Formula & Space group & Theory & Result \\
\hline
Sc$_{5}$Rh$_{6}$In & No. 71 & DFT-r2SCAN & distance to the convex hull 7 meV atom⁻¹; cohesive energy (E$_{coh}$) 5.62 eV per atom; Fermi-level density of states 0.22 per eV per atom; band-structure Sommerfeld coefficient γ$_{band}$ 6.2 mJ/(mol K²); D$_{calc}$ 8.05 g/cm^3 \\
Mg4Pd2In5 & P2/m & DFT-r2SCAN & distance to the convex hull 15 meV atom⁻¹; cohesive energy (E$_{coh}$) 2.81 eV per atom; Fermi-level density of states 0.32 per eV per atom; band-structure Sommerfeld coefficient γ$_{band}$ 8.4 mJ/(mol K²); D$_{calc}$ 6.37 g/cm^3 \\
VTeSe & No. 12 & r2SCAN+rVV10 & distance to the convex hull 76 meV atom⁻¹; cohesive energy (E$_{coh}$) 4.06 eV per atom; Fermi-level density of states 0.39 per eV per atom; band-structure Sommerfeld coefficient γ$_{band}$ 2.76 mJ/(mol K²); D$_{calc}$ 6.01 g/cm^3; formation energy with SOC -0.676 eV per atom \\
ZrTaFe & No. 74 & DFT-r2SCAN & distance to the convex hull 44 meV atom⁻¹; cohesive energy (E$_{coh}$) 6.16 eV per atom; Fermi-level density of states 0.58 per eV per atom; band-structure Sommerfeld coefficient γ$_{band}$ 4.14 mJ/(mol K²); D$_{calc}$ 10.43 g/cm^3; formation energy with SOC -0.065 eV per atom \\
neptunium trisulfide (NpS3) & No. 11 & r2SCAN+rVV10 & distance to the convex hull 0.0 meV atom⁻¹; cohesive energy (E$_{coh}$) 4.96 eV per atom; Fermi-level density of states 0.04 per eV per atom; band-structure Sommerfeld coefficient γ$_{band}$ 0.40 mJ/(mol K²); D$_{calc}$ 5.84 g/cm^3; formation energy with SOC -1.406 eV per atom \\
ZrTiTe4 & P2/m & r2SCAN+rVV10 & distance to the convex hull 15 meV atom⁻¹; cohesive energy (E$_{coh}$) 4.41 eV per atom; Fermi-level density of states 0.33 per eV per atom; band-structure Sommerfeld coefficient γ$_{band}$ 4.68 mJ/(mol K²); D$_{calc}$ 6.18 g/cm^3; formation energy with SOC -0.925 eV per atom \\
Ir$_{5}$Al & No. 65 & DFT-r2SCAN & distance to the convex hull 84 meV atom⁻¹; cohesive energy (E$_{coh}$) 6.80 eV per atom; Fermi-level density of states 0.82 per eV per atom; band-structure Sommerfeld coefficient γ$_{band}$ 11.64 mJ/(mol K²); D$_{calc}$ 19.36 g/cm^3; formation energy with SOC -0.263 eV per atom \\
TiCu$_{6}$Zn$_{6}$ & No. 71 & DFT-r2SCAN & distance to the convex hull 50 meV atom⁻¹; cohesive energy (E$_{coh}$) 2.93 eV per atom; Fermi-level density of states 0.39 per eV per atom; band-structure Sommerfeld coefficient γ$_{band}$ 12.0 mJ/(mol K²); D$_{calc}$ 7.92 g/cm^3 \\